Formula  Space group  System  Functional  Result
AgSbO3  F-43m  temperature: 300  Boltzmann equation in r2SCAN  mean lattice thermal conductivity in r2SCAN at 300 K 1.57 W/(m K); lattice thermal conductivity in its worst direction at 300 K by the Boltzmann equation in r2SCAN 1.57 W/(m K); ratio of the best direction's lattice thermal conductivity to the worst's at 300 K by the Boltzmann equation in r2SCAN 1.00; mean width of the phonons, as a share of their frequency, in r2SCAN at 300 K 6.2 %; share of the lattice thermal conductivity that is tunnelling between modes at 300 K by the Boltzmann equation in r2SCAN 45.16 %
Sr5Au2Si2  No. 64  -  r2SCAN  volume 31 Å³ per atom